{"formula": "Sc₂MgMo", "sg": "Pmmm", "xc": "DFT (r2SCAN)", "crystal density [g/cm³]": 4.11}
{"formula": "Ga2Al4P5As", "sg": "Cm", "xc": "DFT (LDA)", "remark": "doubtful", "electron band mass [m0]": 0.33}
{"formula": "BiTeBr/MoTe₂ bilayer", "xc": "HSE06 with r²SCAN's spin-orbit shift", "remark": "unreliable, as it has next to no gap", "calculated band gap of MoTe₂ [eV]": 1.37}
{"formula": "Sc₂Hf₄Sn₃N₃", "sg": "C2/c", "xc": "DFT (r2SCAN)", "minimum Hf–N interatomic distance [Å]": 2.23, "minimum Sc–N interatomic distance [Å]": 2.26, "minimum Sc–Sn interatomic distance [Å]": 3.02}
{"formula": "KNa2HfCl8", "sg": "P2/m", "xc": "r²SCAN+rVV10", "formation enthalpy [eV per atom]": -2.0}
{"formula": "Ba2MgSbAs", "sg": "Cmc21", "xc": "HSE06+SOC", "thermopower S (undoped, a direction, 600 K) [μV K⁻¹]": -458, "thermopower S (undoped, a direction, 900 K) [μV K⁻¹]": -371, "intrinsic Seebeck coefficient along the b axis at 600 K [μV K⁻¹]": 123, "intrinsic Seebeck coefficient along the b axis at 900 K [μV K⁻¹]": 63, "intrinsic c-axis thermopower at 900 K [μV K⁻¹]": -158}
{"formula": "Y2GaSi2", "sg": "P4/mbm", "xc": "hybrid DFT (HSE06)", "mean atomic volume [Å³/atom]": 20}
{"formula": "Ba3CeInS6", "sg": "R-3c", "xc": "r²SCAN+rVV10", "calculated Eg^dir [eV]": 1.02}
{"formula": "LiN3", "sg": "R-3m", "case": "+1.12% shear strain between [0001] and [1-100]", "xc": "hybrid DFT (HSE06)", "calculated minimum direct energy gap [eV]": 5.443}
{"formula": "Co1.5Rh0.5MnGe", "sg": "Fm-3m", "case": "random alloy", "xc": "DFT (r2SCAN)", "average Co–Mn nearest-neighbor distance [Å]": 2.49, "average Co–Ge nearest-neighbor distance [Å]": 2.49, "average Rh–Mn nearest-neighbor distance [Å]": 2.56, "average Rh–Ge nearest-neighbor distance [Å]": 2.55}
{"formula": "wolframite-type ZnWO₄", "case": "C_O, site 4g at 0.28 0.39 0.06", "xc": "r²SCAN with HSE06 band edges", "remark": "further charges may be stable", "(2+/4+) CTL above the VBM [eV]": 2.28, "(2+/4+) CTL below the CBM [eV]": 2.10}
{"formula": "TlV₂(P₂O₇)₂", "sg": "P1̄", "xc": "hybrid DFT (HSE06)", "calculated band gap [eV]": 1.6}
{"formula": "Sr₃LaRhO₆", "sg": "R3̄c", "xc": "DFT (r2SCAN)", "mean on-site force constant Φii of Sr [N/m]": 110, "mean on-site force constant Φii of La [N/m]": 245, "mean on-site force constant Φii of Rh [N/m]": 446, "mean on-site force constant Φii of O [N/m]": 137}
{"formula": "Al₃Sc₆In₂GaN₁₂", "sg": "P1̄", "xc": "PET-OMat-S (machine-learned potential)", "formation enthalpy [eV per atom]": -1.2}
{"formula": "ordered Sn₀.₂₅Ge₀.₇₅", "sg": "P4̄m2", "xc": "DFT (r2SCAN)", "main component Vzz of the EFG tensor at Sn [×10²¹ V/m²]": -0.78, "ηQ(Sn)": 0.00}
{"formula": "bixbyite Y₂O₃", "experiment": "cohesive energy 7.257 eV per atom (heats of formation), density 5.03 g/cm³ (cubic, theoretical density)", "xc": "DFT (r2SCAN)", "E_hull [meV atom⁻¹]": 0.0, "cohesive energy Ec [eV per atom]": 7.22, "crystal density [g/cm³]": 5.02}
{"formula": "Bi₄MgO₈", "sg": "P1̄", "xc": "GW (G0W0 from r²SCAN)", "calculated Eg^dir [eV]": 2.06, "quasiparticle renormalization factor Z at the VBM": 0.74, "quasi-particle pole strength at the conduction band bottom": 0.76, "calculated band gap with SOC [eV]": 1.91, "calculated direct band gap with SOC [eV]": 2.04}
{"formula": "InSiP₃", "sg": "Pnma", "case": "free carriers (electrons)", "xc": "HSE06+SOC", "S (600 K, doping 1e+18 cm⁻³) [μV K⁻¹]": -453, "S (600 K, doping 1e+19 cm⁻³) [μV K⁻¹]": -393, "S (600 K, doping 1e+20 cm⁻³) [μV K⁻¹]": -214, "S (600 K, doping 1e+21 cm⁻³) [μV K⁻¹]": -76}
{"formula": "YbGa4Ge2", "sg": "I4cm", "xc": "DFT (r2SCAN)", "calculated band gap [eV]": 0.0}
{"formula": "CdP2", "sg": "I4122", "case": "Se on P's site", "xc": "r²SCAN with HSE06 band edges", "(0/1+) CTL above the VBM [eV]": 1.35, "(0/1+) CTL below the CBM [eV]": 0.02}
{"formula": "Ti6AlSb2", "sg": "P-62m", "xc": "DFT (r2SCAN)", "electronic density of states near the Fermi level (within about 0.2 eV) [states/eV per atom]": 0.431}
{"formula": "YMg2Sn2", "sg": "P4/mmm", "xc": "DFT (r2SCAN)", "main component Vzz of the EFG tensor at Sn [×10²¹ V/m²]": 10.6, "ηQ(Sn)": 0.00}
{"formula": "Si", "sg": "C2/m", "experiment": "Si (adamantine, Fd-3m): band gap 1.12 eV (300 K)", "xc": "hybrid DFT (HSE06)", "calculated band gap [eV]": 0.9}
{"formula": "SrHfF6", "sg": "Fm-3m", "xc": "DFT (r2SCAN)", "electron band mass [m0]": 0.67}